First-principles data

CoNi2Si6 [Immm] by MACE-MPA-0 (machine-learned potential) -> conventional cell volume (18 atoms) 238.1 Å³
Hf2BiNaO6 [R3] by r2SCAN -> cell volume (hexagonal axes, Z = 3) 402.3 Å³
alpha-PdBi2 [C2/m] by PBEsol -> volume of the conventional unit cell (12 atoms) 300.8 Å³, volume per atom 25.06 Å³
Al5Cu [P2/m] by PBEsol -> cell volume V (6 atoms) 91.64 Å³
Al5Mo [P321] by HSE06 -> unit cell volume (60 atoms) 910.8 Å³
Sn2Zn2Sr3 [Immm] by BEEF-vdW -> volume of the unit cell 451.4 Å³, number of atoms in the cell 14
TiSiCSn [R3m] by HSE06 -> unit cell volume (hexagonal axes) 215.1 Å³, number of atoms in the cell 12
VCoSe2 [P-4m2] by r²SCAN+rVV10 -> unit-cell volume 81.36 Å³, number of formula units Z 1
CaSrPBr [R3m] by mBEEF -> volume of the unit cell (hexagonal axes) 363.2 Å³, number of formula units Z 3
La5Ni11 [R3m] by r2SCAN -> unit-cell volume (hexagonal axes, 144 atoms) 2316 Å³
YLa2Al [I-4m2] by r2SCAN -> unit cell volume (8 atoms) 237.9 Å³, volume per atom 29.74 Å³
InSrK2 [P4/mmm] by r2SCAN -> volume of the conventional unit cell (Z = 1) 203.9 Å³
Pb2Ir3La [P6/mmm] by optB86b-vdW -> cell volume V 127.8 Å³, number of formula units Z 1
NpNi4Pt [F-43m] by r2SCAN -> volume of the unit cell 325.7 Å³, number of atoms in the cell 24, volume per atom 13.57 Å³
zirconium diphosphide [P6/mmm] by HSE06 -> unit cell volume 48.49 Å³, number of atoms in the cell 3, volume per atom 16.16 Å³
TaZrC2 [R-3m] by r2SCAN -> unit-cell volume (hexagonal axes) 288.2 Å³, number of atoms in the cell 24, volume per atom 12.01 Å³
Mg6Te5S [P31m] by r2SCAN -> unit cell volume 378.7 Å³, number of formula units Z 1, volume per atom 31.56 Å³
CdSrF4 [R-3m] by PBE -> conventional cell volume (hexagonal axes) 274.4 Å³, number of atoms in the cell 18
ScInCl6 [C2] by LDA -> unit cell volume (Z = 2) 387.0 Å³
LaAgMgCa [F-43m] by PBEsol -> unit cell volume 436.7 Å³, number of formula units Z 4, volume per atom 27.29 Å³
Sn2NaF5 [I4/mmm] by r²SCAN+rVV10 -> cell volume (Z = 2) 248.2 Å³
CrNaSe2 [R-3m] by r2SCAN -> cell volume V (hexagonal axes) 248.6 Å³, number of atoms in the cell 12, volume per atom 20.72 Å³
GaPdPt2 [P4/mmm] by TM -> volume of the conventional unit cell 58.49 Å³, number of atoms in the cell 4
Mn4AgC2As [P-6m2] by vdW-DF-cx -> cell volume V (Z = 1) 91.16 Å³